Simulation summary

* zinc-blende AgCl: GFN1-xTB (tight binding) conventional cell volume 221.5 Å³, number of formula units Z 4
* Mg2Fe5Cu2CdAl6 [P4/mmm]: r2SCAN+rVV10 conventional cell volume 218.2 Å³, number of atoms in the cell 16, volume per atom 13.64 Å³
* Be3ZrTe5 [P3m1]: DFT (r2SCAN) conventional cell volume (Z = 1) 227.9 Å³, volume per atom 25.32 Å³
* Ga3PAsSb [P3m1]: DFT (PBEsol) conventional cell volume 142.1 Å³, number of atoms in the cell 6
* SnPtS2Se2 [Cm]: HSE06+D3 conventional cell volume 273.8 Å³, number of atoms in the cell 12
* Sc4Ir2Au [R-3m]: DFT (PBEsol) conventional cell volume (hexagonal axes) 394.8 Å³, number of atoms in the cell 21
* HgMnTe2 [P-3m1]: PET-OMat-S (machine-learned potential) conventional cell volume 119.7 Å³, number of formula units Z 1
* NaMgSb [P4/nmm]: DFT (r2SCAN) conventional cell volume 164.6 Å³, number of formula units Z 2, volume per atom 27.44 Å³
* Ru2AgCu4 [R3m]: PET-OMAD-S (machine-learned potential) conventional cell volume (hexagonal axes, Z = 3) 270.0 Å³
* Pd2Pt3Ge2 [C2/m]: DFT (r2SCAN) conventional cell volume (Z = 2) 217.7 Å³
* NaCaYF6 [P3]: DFT (r2SCAN) conventional cell volume 109.0 Å³, number of atoms in the cell 9
* InAlGa2P4 [Cm]: DFT (PBE) conventional cell volume 354.8 Å³, number of formula units Z 2